{"formula": "CsGdC2O6", "sg": "P-1", "xc": "r2SCAN", "magnetic moment per atom [μB/atom]": 0.0}
{"formula": "Al5Co6Si", "sg": "Cmmm", "xc": "HSE06", "magnetic moment per atom [μB/atom]": 0.3}
{"formula": "Al9Fe2Ca", "sg": "P6/mmm", "xc": "r2SCAN", "mean-field estimate of the ordering temperature [K]": 275, "spin-wave bandwidth [meV]": 292}
{"formula": "Bi2Sr3Se6", "sg": "R-3m", "xc": "r²SCAN+rVV10", "interlayer sliding barrier [meV/Å²]": 2.98}
{"formula": "Cu2DySi2", "sg": "I4/mmm", "case": "+1% uniaxial strain along [001]", "xc": "PBEsol", "mean lateral strain ε_lat [%]": -0.306}
{"formula": "L12 Co3Ti", "sg": "Pm-3m", "case": "-1.2% biaxial strain in the (111) plane", "xc": "MN15-L", "remark": "doubtful", "density of states within about 0.2 eV of the Fermi energy [states/eV per atom]": 0.816, "average Fermi velocity [10⁵ m/s]": 2.958, "spin polarization near the Fermi level [%]": -88.12, "largest local magnetic moment (spin contribution) [μB]": 1.464}
{"formula": "Rh4CaP3", "sg": "P4/mmm", "xc": "r2SCAN", "real part ε1 of the complex permittivity for 633 nm light": 2.4, "imaginary dielectric function ε2(633 nm)": 20}
{"formula": "Ti3Sr2O8", "sg": "C2/m", "case": "La on the Sr site, in the growth that favours it most", "xc": "r²SCAN with HSE06 band edges", "remark": "further charges may be stable", "formation energy with the Fermi level at midgap [eV]": -1.45}
{"formula": "W2Co2Cs4N7", "sg": "P-1", "xc": "r2SCAN", "cell volume per atom [A^3/atom]": 22}
{"formula": "Eu3Mg5Ge5", "sg": "Pnma", "xc": "r2SCAN", "first-neighbor distance r(Ge–Ge) [Å]": 2.51, "shortest Mg–Ge bond length [Å]": 2.67, "shortest Eu–Ge bond length [Å]": 3.11}
{"formula": "PdAuCuSn2", "sg": "P3m1", "case": "(11-20) surface, 6.6 Å film", "xc": "PBEsol", "E_surf [J m⁻²]": 0.9}
{"formula": "MgRuO4", "sg": "P21/c", "xc": "r2SCAN", "shortest Ru–O bond length [Å]": 1.83, "shortest Mg–O bond length [Å]": 2.04}
{"formula": "Sc3O4", "sg": "P321", "xc": "r2SCAN", "magnetic moment per atom [μB/atom]": 0.0}
{"formula": "Al2ZnV", "sg": "P4/mmm", "xc": "r2SCAN", "shortest V–Al bond length [Å]": 2.71, "shortest Zn–Al bond length [Å]": 2.71}
{"formula": "IrMgP", "sg": "P2_1/c", "xc": "r2SCAN", "product of resistivity and electron mean free path along the least favourable axis [×10⁻¹⁶ Ω m²]": 80.0}
{"formula": "C13H11BF2N2O", "sg": "P-1", "xc": "r²SCAN+rVV10", "2p-projected electron count per O site in the occupied bands": 4.6, "oxygen 2p band centre (filled states only, valence band top at zero) [eV]": -4.81, "2p-projected electron count per N site in the occupied bands": 3.5, "nitrogen 2p band centre (filled states only, valence band top at zero) [eV]": -4.15, "2p-projected electron count per F site in the occupied bands": 5.5, "fluorine 2p band centre (filled states only, valence band top at zero) [eV]": -4.65}